DFT results

GGA-PBE run on NaKH2SeS (Pm) finished: cell volume (Z = 1) = 143.3 Å³